First-principles data

compound & space group & expt. & method & formation energy [eV/atom] \\
\hline
NaEuTi2O6 & Cm & - & r2SCAN meta-GGA & -3.13 \\
TcCs$_2$Br$_6$ & Fm$\bar{3}$m, No. 225 & - & r2SCAN meta-GGA & -1.37 \\
Cr4MnGaSi2 & I4/mcm & - & r2SCAN meta-GGA & -0.16 \\
Na$_2$KPS$_4$ & Pmn2$_1$, No. 31 & - & r2SCAN+rVV10 & -1.07 \\
NaTl2ScF6 & Fm-3m & - & r2SCAN meta-GGA & -3.12 \\
NbRuRhAl & P4mm & - & DFT (PBEsol) & -0.62 \\
LiRhGeO4 & Imma & - & r2SCAN meta-GGA & -1.68 \\
FeSeI & I2$_1$2$_1$2$_1$, No. 24 & - & r2SCAN+rVV10 & -0.25 \\
BiSrLi & Pnma, No. 62 & - & r2SCAN+rVV10 & -1.01 \\
BiBr3 & P63/m & BiBr3 (P21/c): formation enthalpy = -276 kJ/mol, or -0.715 eV/atom (298 K) & HSE06+D3 & -0.71 \\
Heusler InAu$_2$Sc & - & - & PET-OMAD-S (machine-learned potential) & -0.66 \\
AcTeBr & P2$_1$/c, No. 14 & - & r2SCAN meta-GGA & -2.09 \\